DFT results

r²SCAN predicts that RhPdZnSn (F-43m) has an electrons per atom (filled shells, Sn 5s) of 1.3, a band centre from the Fermi level (filled shells, Sn 5s) of -8.86 eV, an electrons per atom (filled shells, Sn 5p) of 2.9 and a band centre from the Fermi level (filled shells, Sn 5p) of -4.37 eV.
r²SCAN predicts that Sr2CaMg3Sn4 (#115) has an absorption of a small sphere in water (400 to 700 nm) of 13 μm²/μm³ and an absorption of a small sphere in water (700 to 1350 nm) of 8.1 μm²/μm³.
r²SCAN predicts that Ca2SnS3 (#71) has a long-wavelength refractive index (mean over directions) of 2.817.
r²SCAN gives Ca2LaGa3 (Cmmm) a resistivity times mean free path along worst axis of 23.0 ×10⁻¹⁶ Ω m².
r²SCAN gives VNi6Al (P4/mmm) a states at the Fermi level per eV per atom of its element (V 3d) of 0.17, a states at the Fermi level per eV per atom of its element (Ni 3d) of 0.13 and a states at the Fermi level per eV per atom of its element (Al 3p) of 0.15.
r²SCAN+U+rVV10 predicts that KScCrBr6 (#15) has a mean spins with what they induce (Cr) of 4 μB.
r²SCAN+rVV10 predicts that 121Sb Mössbauer spectroscopy of Sb2SiTe4 (#166) has an isomer shift against InSb (Sb) of -5.88 mm/s.
r²SCAN predicts that Zr4CoGe (P4/mcc) has a mean Bader basin volume (Zr) of 18.4 Å³, a mean Bader basin volume (Co) of 19.6 Å³ and a mean Bader basin volume (Ge) of 22.7 Å³.
r²SCAN+rVV10 gives the rhombohedral KYS2(0001)/rhombohedral RbLuSe2(0001) interface a work of separation of 1.25 J/m², a shortest distance across of 3.27 Å and an interface dipole of 0.129 eV.
r²SCAN gives Hf2ZrNi2Pt2As4 (#6) an elastic constant (C46) of 7.7 GPa.
r²SCAN predicts that Er2O2(SO4) (#15) has a shear modulus of 56 GPa and a Young's modulus of 148 GPa.
HSE06 predicts that Cs2KMn2Cl7 (#139) has a sizes of the largest moments within atomic spheres (Mn) of 4.46 μB.
r²SCAN predicts that Y2Ir5InB2 (#127) has a field gradient Vzz (Y) of 5.59 ×10²¹ V/m², a field gradient's asymmetry (Y) of 0.47, a field gradient Vzz (In) of 8.72 ×10²¹ V/m², a field gradient's asymmetry (In) of 0.00, a quadrupole coupling size (In) of 163 MHz and a highest NQR line (In) of 27.1 MHz.
r²SCAN+rVV10 predicts that RhBr3 (C2/m) (at 300 K) has a median speed (heat carriers along the worst direction) of 1.1 km/s and a median lifetime (heat carriers along the worst direction) of 37 ps.
rVV10 predicts that Y2SiBr2 (R-3m) has a shear modulus (Hill average) of 17.05 GPa, a Young's modulus (Hill average) of 43.11 GPa, an elastic constant C11 of 73.11 GPa, an elastic constant C12 of 20.94 GPa, an elastic constant C13 of 15.18 GPa and an elastic constant C33 of 39.23 GPa.
r²SCAN+rVV10 predicts that BaSrAs3 (#65) has an interband ε2 (0.5 eV) of 25, an interband ε2 (0.75 eV) of 20, an interband ε2 (1 eV) of 15, an interband ε2 (1.25 eV) of 11, an interband ε2 (1.5 eV) of 5.8 and an interband ε2 (2 eV) of 3.7.
r²SCAN gives BaLaRh4 (#216) a superconducting gap of 0.14 meV, a London penetration depth of 59 nm, a coherence length of 430 nm, a Sommerfeld coefficient with phonon enhancement of 14 mJ/(K² mol of formula units), a states of both spins at Fermi level of 0.65 per eV per atom and a plasma energy of 4.1 eV.
HSE06 + SOC predicts that Ag2ZnSnTe2S2 (Fmm2) has a undoped carriers of each sign (300 K) of 5.5e+16 per cm³, a undoped carriers of each sign (600 K) of 1.9e+18 per cm³ and a undoped carriers of each sign (900 K) of 9.1e+18 per cm³.
r²SCAN predicts that Mg2Pd9Sn (#107) has a states at the Fermi level of 0.76 per eV per atom.
r²SCAN gives Sc6Te3SeS2 (C2/m) a nearest neighbours (Sc–S) of 2.57 Å, a nearest neighbours (Sc–Se) of 2.72 Å and a nearest neighbours (Sc–Te) of 2.90 Å.
r²SCAN predicts that Sc4B3Bi (#187) has a formation energy of -0.68 eV/atom.
r²SCAN+U gives LaCoAsO6 (#5) an effective density of valence states at 300 K of 5.8e+19 per cm³, a distance to the next valence band of its spin of 0.30 eV and a distance to the valence top of the other spin of 0.16 eV.
r²SCAN with the gap of HSE06, with independent particles gives double perovskite Sr2CaMoO6 a film's extinction coefficient k at 532 nm of 0.00 and a film's refractive index n at 532 nm of 2.21.
PBEsol+DMFT predicts that Rb2MnBr4 (#139) (remark: not the ground state) has a largest lasting moment of a d shell in the paramagnet of 4.840 μB and a largest instantaneous moment of a d shell of 4.856 μB.
r²SCAN gives Sc3RuSi3 (#62) a mean interband ε2 from 800 to 2500 nm of 33.
r²SCAN+rVV10 predicts that ordered AgTe0.5Se0.5S (#9) has an electron effective mass of 0.61 m_e.
r²SCAN+rVV10 with HSE06 band edges predicts that A-type Nd2O3(01-11) covered by tetragonal ZnP2(001) (remark: 4f levels left out) has a valence offset (film less substrate) of 1.69 eV and a conduction offset (film less substrate) of -1.45 eV.
r²SCAN gives a L-Mg2NF(001) slab (terminated by Mg over NF, from the bulk band edges) a surface electron affinity of 1.37 eV.
r²SCAN gives Y2Ni3Ga4Al (#115) a reflectance (450 nm) of 44 %, a reflectance (550 nm) of 49 %, a reflectance (633 nm) of 58 % and a reflectance (650 nm) of 60 %.
r²SCAN gives YMn2Ga5 (#139) an elastic constant (C11) of 162 GPa, an elastic constant (C12) of 30.5 GPa, an elastic constant (C13) of 52.1 GPa, an elastic constant (C33) of 150 GPa, an elastic constant (C44) of 61.6 GPa and an elastic constant (C66) of 65.9 GPa.
r²SCAN gives Mn2B2Si (#65) (-2.4% biaxial strain in the (001) plane) a lowest optical phonon at the zone centre (negative if imaginary) of 197.5 cm⁻¹.
PBEsol predicts that KCuH2 (#12) has a lattice constant a of 11.05 Å, a lattice constant b of 4.617 Å, a lattice constant c of 5.607 Å, a density of 2.810 g/cm³, a mean distance to the nearest neighbour of 1.979 Å and a β of the conventional cell of 120.2 °.